m-HfO₂, hafnium-site tungsten adjacent to hafnium-site barium / hybrid DFT (HSE06) (remark: the host may rearrange around Ba_Hf–W_Hf(+2); the host may rearrange around Ba_Hf(0)) / pairing energy (> 0 is attractive) for Ba_Hf⁰ + W_Hf⁺² ⇌ (Ba_Hf-W_Hf)⁺²: -0.15 eV
bixbyite In2O3 [Ia-3], Ge on In's site next to interstitial F / DFT (r2SCAN) (remark: Ge_In–F_i can rearrange into a lower defect; F_i can rearrange into a lower defect) / pairing energy (> 0 is attractive) for Ge_In⁺¹ + Fᵢ⁰ ⇌ (Ge_In-Fᵢ)⁺¹: 0.34 eV / pairing energy (> 0 is attractive) for Ge_In⁺¹ + Fᵢ⁻¹ ⇌ (Ge_In-Fᵢ)⁰: 0.62 eV